Calculated properties

r²SCAN run on LaAu3Sn in Cmcm finished: unscreened free-carrier plasma energy ħω_p = 4.91 eV, unscreened plasma energy (minimum over polarisation directions) = 3.70 eV, lowest-energy plasmon = 11.60 eV, localized surface plasmon resonance quality factor −ε1/ε2 at 633 nm = 0.46, solar absorptance αs (opaque) = 33 %, visible transmittance T_vis at a film thickness of 10 nm = 27 %
r²SCAN run on LaRhPtGa2 in P4/nmm finished: unscreened free-carrier plasma energy ħω_p = 4.62 eV, unscreened plasma energy (minimum over polarisation directions) = 2.98 eV, lowest-energy plasmon = 12.78 eV, localized surface plasmon resonance quality factor −ε1/ε2 at 633 nm = 0.05, solar absorptance αs (opaque) = 38 %, visible transmittance T_vis at a film thickness of 10 nm = 29 %
r²SCAN run on Sc2Zr3Ni2 in C2/m finished: unscreened free-carrier plasma energy ħω_p = 2.62 eV, unscreened plasma energy (minimum over polarisation directions) = 2.10 eV, lowest-energy plasmon = 15.35 eV, localized surface plasmon resonance quality factor −ε1/ε2 at 633 nm = 0.09, solar absorptance αs (opaque) = 41 %, visible transmittance T_vis at a film thickness of 10 nm = 22 %
r²SCAN run on Sr2Au3Sn in Pmm2 finished: unscreened free-carrier plasma energy ħω_p = 4.25 eV, unscreened plasma energy (minimum over polarisation directions) = 3.90 eV, lowest-energy plasmon = 11.15 eV, localized surface plasmon resonance quality factor −ε1/ε2 at 633 nm = 0.10, solar absorptance αs (opaque) = 42 %
r²SCAN run on MoCrGaC in P63mc finished: unscreened free-carrier plasma energy ħω_p = 2.56 eV, unscreened plasma energy (minimum over polarisation directions) = 1.07 eV, lowest-energy plasmon = 19.93 eV, solar absorptance αs (opaque) = 45 %, visible transmittance T_vis at a film thickness of 10 nm = 24 %, width of the photon-energy range with hyperbolic dispersion = 0.00 eV
r²SCAN run on Ti4CoRh in P4/mmm finished: unscreened free-carrier plasma energy ħω_p = 3.60 eV, unscreened plasma energy (minimum over polarisation directions) = 2.05 eV, lowest-energy plasmon = 11.63 eV, solar absorptance αs (opaque) = 41 %, visible transmittance T_vis at a film thickness of 10 nm = 16 %, width of the photon-energy range with hyperbolic dispersion = 0.00 eV
r²SCAN run on ZrCu4Al in P6/mmm finished: unscreened free-carrier plasma energy ħω_p = 5.17 eV, unscreened plasma energy (minimum over polarisation directions) = 4.82 eV, lowest-energy plasmon = 14.55 eV, localized surface plasmon resonance quality factor −ε1/ε2 at 633 nm = 0.63, solar absorptance αs (opaque) = 36 %, visible transmittance T_vis at a film thickness of 10 nm = 38 %
r²SCAN run on SrCuSn2 in Cmcm finished: unscreened free-carrier plasma energy ħω_p = 4.71 eV, unscreened plasma energy (minimum over polarisation directions) = 2.45 eV, lowest-energy plasmon = 12.06 eV, solar absorptance αs (opaque) = 45 %, visible transmittance T_vis at a film thickness of 10 nm = 29 %, width of the photon-energy range with hyperbolic dispersion = 0.00 eV
r²SCAN run on FeNi in P-6m2 finished: unscreened free-carrier plasma energy ħω_p = 6.48 eV, unscreened plasma energy (minimum over polarisation directions) = 5.69 eV, lowest-energy plasmon = 10.02 eV, localized surface plasmon resonance quality factor −ε1/ε2 at 633 nm = 0.39, solar absorptance αs (opaque) = 34 %, visible transmittance T_vis at a film thickness of 10 nm = 21 %
r²SCAN run on Hf5In3 in P4/mmm finished: unscreened free-carrier plasma energy ħω_p = 3.95 eV, unscreened plasma energy (minimum over polarisation directions) = 2.60 eV, lowest-energy plasmon = 14.63 eV, solar absorptance αs (opaque) = 46 %, visible transmittance T_vis at a film thickness of 10 nm = 21 %, width of the photon-energy range with hyperbolic dispersion = 0.00 eV
r²SCAN run on Zn7Al2 in P-31m finished: unscreened free-carrier plasma energy ħω_p = 9.55 eV, unscreened plasma energy (minimum over polarisation directions) = 8.99 eV, lowest-energy plasmon = 13.22 eV, localized surface plasmon resonance quality factor −ε1/ε2 at 633 nm = 3.4, solar absorptance αs (opaque) = 11 %, visible transmittance T_vis at a film thickness of 10 nm = 19 %
r²SCAN run on LuRh4B4 in I41/acd finished: unscreened free-carrier plasma energy ħω_p = 2.35 eV, unscreened plasma energy (minimum over polarisation directions) = 2.25 eV, lowest-energy plasmon = 21.51 eV, solar absorptance αs (opaque) = 44 %, visible transmittance T_vis at a film thickness of 10 nm = 21 %, width of the photon-energy range with hyperbolic dispersion = 0.00 eV
r²SCAN run on Pd7Cu4Ag in C2/m finished: unscreened free-carrier plasma energy ħω_p = 4.22 eV, unscreened plasma energy (minimum over polarisation directions) = 3.82 eV, localized surface plasmon resonance quality factor −ε1/ε2 at 633 nm = 0.57, solar absorptance αs (opaque) = 33 %, visible transmittance T_vis at a film thickness of 10 nm = 26 %, width of the photon-energy range with hyperbolic dispersion = 0.00 eV
r²SCAN run on Pd3AgSb8 in R-3 finished: unscreened free-carrier plasma energy ħω_p = 3.27 eV, lowest-energy plasmon = 15.69 eV, localized surface plasmon resonance quality factor −ε1/ε2 at 633 nm = 0.05, solar absorptance αs (opaque) = 36 %, visible transmittance T_vis at a film thickness of 10 nm = 14 %, width of the photon-energy range with hyperbolic dispersion = 0.00 eV
r²SCAN run on Ca5PdGa2 in I4/mcm finished: unscreened free-carrier plasma energy ħω_p = 2.33 eV, unscreened plasma energy (minimum over polarisation directions) = 2.27 eV, lowest-energy plasmon = 10.64 eV, localized surface plasmon resonance quality factor −ε1/ε2 at 633 nm = 0.58, solar absorptance αs (opaque) = 39 %, visible transmittance T_vis at a film thickness of 10 nm = 36 %
r²SCAN run on TaV2W2 in R-3m finished: unscreened free-carrier plasma energy ħω_p = 5.47 eV, unscreened plasma energy (minimum over polarisation directions) = 5.37 eV, lowest-energy plasmon = 10.79 eV, localized surface plasmon resonance quality factor −ε1/ε2 at 633 nm = 0.04, solar absorptance αs (opaque) = 36 %, visible transmittance T_vis at a film thickness of 10 nm = 18 %
r²SCAN run on CeY3Ru3 in R3m finished: unscreened free-carrier plasma energy ħω_p = 2.93 eV, lowest-energy plasmon = 12.20 eV, solar absorptance αs (opaque) = 44 %, visible transmittance T_vis at a film thickness of 10 nm = 20 %, width of the photon-energy range with hyperbolic dispersion = 0.00 eV, average interband contribution to Im(ε) in the 800–2500 nm range = 34
r2SCAN+rVV10 run on Ta2PdSe4S2 in C2/m finished: unscreened free-carrier plasma energy ħω_p = 1.92 eV, unscreened plasma energy (minimum over polarisation directions) = 0.38 eV, lowest-energy plasmon = 20.78 eV, solar absorptance αs (opaque) = 63 %, visible transmittance T_vis at a film thickness of 10 nm = 41 %, width of the photon-energy range with hyperbolic dispersion = 0.00 eV
r²SCAN run on Pd4Cu5Si in P-1 finished: unscreened free-carrier plasma energy ħω_p = 5.37 eV, unscreened plasma energy (minimum over polarisation directions) = 4.45 eV, localized surface plasmon resonance quality factor −ε1/ε2 at 633 nm = 0.55, solar absorptance αs (opaque) = 33 %, visible transmittance T_vis at a film thickness of 10 nm = 27 %, width of the photon-energy range with hyperbolic dispersion = 0.00 eV
r²SCAN run on BaRhCuSb2 in P4/nmm finished: unscreened free-carrier plasma energy ħω_p = 3.92 eV, unscreened plasma energy (minimum over polarisation directions) = 1.43 eV, lowest-energy plasmon = 12.47 eV, localized surface plasmon resonance quality factor −ε1/ε2 at 633 nm = 0.22, solar absorptance αs (opaque) = 44 %, visible transmittance T_vis at a film thickness of 10 nm = 41 %
r²SCAN run on Sc5Ni4Ir in P4/mmm finished: unscreened free-carrier plasma energy ħω_p = 5.40 eV, unscreened plasma energy (minimum over polarisation directions) = 5.26 eV, lowest-energy plasmon = 13.26 eV, localized surface plasmon resonance quality factor −ε1/ε2 at 633 nm = 0.29, solar absorptance αs (opaque) = 41 %, visible transmittance T_vis at a film thickness of 10 nm = 48 %
r²SCAN run on Y3AgAu2Zn2In in Amm2 finished: unscreened free-carrier plasma energy ħω_p = 3.97 eV, unscreened plasma energy (minimum over polarisation directions) = 2.77 eV, lowest-energy plasmon = 12.70 eV, localized surface plasmon resonance quality factor −ε1/ε2 at 633 nm = 0.23, solar absorptance αs (opaque) = 41 %, visible transmittance T_vis at a film thickness of 10 nm = 26 %
r²SCAN run on Pd8Bi2Sb in C2/m finished: unscreened free-carrier plasma energy ħω_p = 4.35 eV, unscreened plasma energy (minimum over polarisation directions) = 3.57 eV, localized surface plasmon resonance quality factor −ε1/ε2 at 633 nm = 0.36, solar absorptance αs (opaque) = 37 %, visible transmittance T_vis at a film thickness of 10 nm = 26 %, width of the photon-energy range with hyperbolic dispersion = 0.00 eV
r²SCAN run on Ti4SnC2S in P-6m2 finished: unscreened free-carrier plasma energy ħω_p = 3.18 eV, unscreened plasma energy (minimum over polarisation directions) = 2.40 eV, lowest-energy plasmon = 20.33 eV, solar absorptance αs (opaque) = 47 %, visible transmittance T_vis at a film thickness of 10 nm = 28 %, width of the photon-energy range with hyperbolic dispersion = 0.00 eV
r²SCAN run on Ba2Pd6SiSb in R-3m finished: unscreened free-carrier plasma energy ħω_p = 2.95 eV, unscreened plasma energy (minimum over polarisation directions) = 2.46 eV, lowest-energy plasmon = 9.74 eV, solar absorptance αs (opaque) = 51 %, visible transmittance T_vis at a film thickness of 10 nm = 31 %, width of the photon-energy range with hyperbolic dispersion = 0.00 eV
r²SCAN run on CaZn3Al4 in P4/mmm finished: unscreened free-carrier plasma energy ħω_p = 5.62 eV, unscreened plasma energy (minimum over polarisation directions) = 3.93 eV, lowest-energy plasmon = 13.55 eV, solar absorptance αs (opaque) = 37 %, visible transmittance T_vis at a film thickness of 10 nm = 12 %, width of the photon-energy range with hyperbolic dispersion = 0.00 eV
r²SCAN run on V3GaC in Cmcm finished: unscreened free-carrier plasma energy ħω_p = 2.74 eV, unscreened plasma energy (minimum over polarisation directions) = 2.18 eV, solar absorptance αs (opaque) = 43 %, visible transmittance T_vis at a film thickness of 10 nm = 22 %, average interband contribution to Im(ε) in the 800–2500 nm range = 42
r²SCAN run on CoIr in Pmmn finished: unscreened free-carrier plasma energy ħω_p = 5.12 eV, unscreened plasma energy (minimum over polarisation directions) = 3.83 eV, localized surface plasmon resonance quality factor −ε1/ε2 at 633 nm = 0.17, solar absorptance αs (opaque) = 32 %, visible transmittance T_vis at a film thickness of 10 nm = 10 %, width of the photon-energy range with hyperbolic dispersion = 0.00 eV
r2SCAN+rVV10 run on InSb3 in Amm2 finished: unscreened free-carrier plasma energy ħω_p = 4.98 eV, unscreened plasma energy (minimum over polarisation directions) = 2.77 eV, lowest-energy plasmon = 14.36 eV, localized surface plasmon resonance quality factor −ε1/ε2 at 633 nm = 0.35, solar absorptance αs (opaque) = 30 %, visible transmittance T_vis at a film thickness of 10 nm = 16 %
r²SCAN run on BaSrPd2Ga2 in P-3m1 finished: unscreened free-carrier plasma energy ħω_p = 4.46 eV, unscreened plasma energy (minimum over polarisation directions) = 2.80 eV, lowest-energy plasmon = 6.23 eV, localized surface plasmon resonance quality factor −ε1/ε2 at 633 nm = 1.2, solar absorptance αs (opaque) = 35 %
r²SCAN run on CaMgIn2 in Pnma finished: unscreened free-carrier plasma energy ħω_p = 2.99 eV, unscreened plasma energy (minimum over polarisation directions) = 2.61 eV, lowest-energy plasmon = 11.35 eV, localized surface plasmon resonance quality factor −ε1/ε2 at 633 nm = 0.29, solar absorptance αs (opaque) = 35 %, visible transmittance T_vis at a film thickness of 10 nm = 14 %
r²SCAN run on MnNi2AgN in P4/mmm finished: unscreened free-carrier plasma energy ħω_p = 2.20 eV, unscreened plasma energy (minimum over polarisation directions) = 2.05 eV, solar absorptance αs (opaque) = 49 %, visible transmittance T_vis at a film thickness of 10 nm = 32 %, width of the photon-energy range with hyperbolic dispersion = 0.00 eV, average interband contribution to Im(ε) in the 800–2500 nm range = 29